First-principles data

Q: What does GGA-PBEsol give for AuIn3 (space group No. 25)?
A: The cell volume (Z = 1) is 89.94 Å³.

Q: What does GGA-PBEsol give for CMn3Ti3 (space group No. 227)?
A: The cell volume (Z = 16) is 1350 Å³.

Q: What does GGA-PBE give for BaSrAs (space group Imm2)?
A: The cell volume (Z = 4) is 437.8 Å³ and the volume per atom is 36.49 Å³.

Task: estimate the GGA-PBE result for Rb6Pb2EuTe6 (space group R-3).
Answer: cell volume (hexagonal axes) 2249 Å³, number of formula units Z 3 and volume per atom 49.97 Å³

Q: What does DFT-LDA give for BaNa2S2 (space group No. 164)?
A: The cell volume is 128.0 Å³, the number of formula units Z is 1 and the volume per atom is 25.60 Å³.

Task: estimate the PET-OMat-S (machine-learned potential) result for As4GaIn4P (space group No. 44).
Answer: cell volume 555.4 Å³ and number of formula units Z 2

Task: estimate the r2SCAN meta-GGA result for Cd4SnSiO8 (space group I-4).
Answer: cell volume 411.0 Å³ and number of formula units Z 2

Task: estimate the r2SCAN+rVV10 result for CoNSe (space group C2/m).
Answer: cell volume (Z = 4) 235.7 Å³

Task: estimate the GGA-PBEsol result for F3FrK2 (space group No. 164).
Answer: cell volume 130.1 Å³, number of formula units Z 1 and volume per atom 21.69 Å³

Q: What does r2SCAN+rVV10 give for BaMgS2 (space group No. 36)?
A: The cell volume is 416.2 Å³ and the number of formula units Z is 4.

Q: What does PET-MAD-S 1.6+D3(BJ) (machine-learned potential) give for C22F14 (space group No. 12)?
A: The cell volume (72 atoms) is 888.6 Å³ and the volume per atom is 12.34 Å³.

Task: estimate the PBE+D3(BJ) result for BiI (space group No. 216).
Answer: cell volume 411.3 Å³, number of formula units Z 4 and volume per atom 51.41 Å³

Task: estimate the r2SCAN+U result for BiO5PV (space group No. 2).
Answer: cell volume 206.1 Å³ and number of atoms in the cell 16

Task: estimate the r2SCAN meta-GGA result for O4SiTi (space group No. 109).
Answer: cell volume 218.5 Å³, number of atoms in the cell 24 and volume per atom 9.105 Å³

Q: What does HSE06 hybrid DFT give for SeSn2Te (space group No. 166)?
A: The cell volume (hexagonal axes, 24 atoms) is 709.5 Å³.

Q: What does DFT-LDA give for Al3GaP2Sb2 (space group No. 160)?
A: The cell volume (hexagonal axes) is 579.4 Å³ and the number of formula units Z is 3.